Simulation summary

| formula | space group | theory | average linear thermal expansion coefficient at 300 K (HSE06) [ppm/°C] | linear expansion coefficient α averaged over 300–1000 K with the HSE06 hybrid functional [ppm/°C] | Grüneisen γ (300 K, HSE06) | HSE06-calculated thermal pressure slope α_V·K_T at 300 K [MPa/K] | Reuss bound on the bulk modulus at 300 K calculated with the HSE06 hybrid functional [GPa] | C_p(300 K) from HSE06 [J/(mol K)] |
|---|---|---|---|---|---|---|---|---|
| zinc cyanamide (ZnCN2) | No. 122 | first-order quasi-harmonic phonons in HSE06 (with r²SCAN's k-mesh correction) | 1.5 | 2.6 | 0.13 | 0.27 | 59.6 | 65.6 |
| Ca1 La1 Mg1 O6 Ta1 | No. 4 | first-order quasi-harmonic phonons in HSE06 (with r²SCAN's k-mesh correction) | 9.1 | 10.4 | 1.51 | 3.99 | 143.9 | 200 |